Calculated properties

Nb3TeI7 (P3m1)
functional: r²SCAN+rVV10
net moment per formula unit: 0.00 μB

NiVBiO6 (Cc)
functional: PBEsol
remark: another spin order may be lower
magnetic moment per formula unit: 2.00 μB

Ba2OsP2 (I4/mmm)
functional: PBEsol
net moment per formula unit: 0.24 μB

LiTiMoO4 (Cmcm)
functional: r²SCAN+U
net moment: 0.00 μB per formula unit

LuV3O9 (P21/m)
functional: PBE+U
magnetic moment: 0.00 μB per formula unit

PbIn2S4 (Pnma)
functional: r²SCAN+rVV10
net moment per formula unit: 0.00 μB

hexagonal Fe2Ge
functional: AM05
remark: another spin order may be lower
magnetic moment: 3.45 μB per formula unit

In2ZrI6 (P4/mnc)
functional: r²SCAN+rVV10
magnetic moment: 0.00 μB/formula unit

AgFe3Cr2S8 (Imm2)
functional: r²SCAN
magnetic moment: 10.27 μB/formula unit

EuCl2·2H2O (C2/c)
functional: r²SCAN+rVV10
net moment per formula unit: 7.00 μB

AcIr2In2 (P4/nmm)
functional: r²SCAN
net moment per formula unit: 0.00 μB

PbSn3Te4 (Pm-3m)
functional: r²SCAN
net magnetic moment: 0.00 μB per formula unit

Ca4As3 (Pbam)
functional: r²SCAN+rVV10
magnetic moment per formula unit: 0.00 μB

Na2FeRuSe6 (R-3)
functional: TM
remark: another spin order may be lower
net moment per formula unit: 2.46 μB

PrTiGe (P4/nmm)
functional: PBEsol
remark: other calculations of this phase find no net moment
magnetic moment: 2.25 μB per formula unit

YFe2O4 (R-3m)
functional: r²SCAN+U
total magnetic moment per formula unit: 0.00 μB

Mo2RuNiSi2 (R3m)
functional: r²SCAN
remark: another spin order may be lower
net magnetic moment per formula unit: 1.90 μB

HfTaAl6 (P4/mmm)
functional: r²SCAN
magnetic moment: 0.00 μB/formula unit

NaAgAu2Hf2O6 (C2/m)
functional: r²SCAN
total spin moment: 0.00 μB per formula unit

UNi2Si3 (I4/mmm)
functional: r²SCAN
total magnetic moment per formula unit: 0.00 μB

LiGaCO4 (Pnma)
functional: PBEsol
net moment: 0.00 μB/formula unit

PbFe2SnO6 (Pmn21)
functional: HSE06
remark: not the ground state
net moment: 10.0 μB per formula unit

W3Si (P4/nmm)
functional: r²SCAN
magnetic moment: 0.00 μB per formula unit

TlCa7Ag16Se16 (P-3m1)
functional: r²SCANh
total spin moment per formula unit: 0.50 μB